Computed values

## TeOF2 (space group P2_1)
r2SCAN+rVV10 and r2SCAN results
elastic constant (C11): 47.0 GPa
elastic constant (C12): 22.3 GPa
elastic constant (C13): 19.9 GPa
elastic constant (C22): 37.7 GPa
elastic constant (C23): 21.6 GPa
elastic constant (C33): 54.9 GPa

## NdRuGe (space group P4/nmm)
DFT (r2SCAN) results
electrons per atom (filled shells, Ge 4p): 2.8
band centre from the Fermi level (filled shells, Ge 4p): -3.03 eV

## Sr2ZnSi2O7 (space group P-421m), interstitial H, in the growth that favours it most
r2SCAN with HSE06 band edges results
formation energy with Fermi level at valence band top (charge +1): -1.65 eV
formation energy with Fermi level at valence band top (charge -1): 5.95 eV

## SrMg6Al2 (space group P4/mmm)
TM results
formation energy: -0.05 eV per atom

## TiNi4 (space group I4/m), (110) surface, 4.0 Å film
hybrid DFT (HSE06) results
remark: doubtful: it includes the strain energy of another functional's geometry
surface energy: 2.45 J/m²

## MnCuPo2 (space group P4/nmm)
r2SCAN with spin-orbit coupling, self-consistent results
self-consistent anisotropy constant K in r2SCAN: 3.18 MJ/m³
self-consistent anisotropy energy per magnetic atom in r2SCAN: 2.272 meV

## Na3Li5S4 (space group Pm)
r2SCAN+D3(BJ)-ATM results
volume: 17.4 Å³ per atom

## melt-quenched amorphous Ta0.5Bi0.45Ge0.05Ox
r2SCAN+rVV10 results
remark: a learned potential made the glass; this method failed its lab check; its conductivities tend to be low
Allen-Feldman thermal conductivity (600 K): 0.661 W/(m K)